DFT results

## Fe2Ti3Zr6Hf3Se4 [P31m, #157], at 1.5 GPa
PBEsol+DMFT results
γel: 39.82 mJ/(mol K²)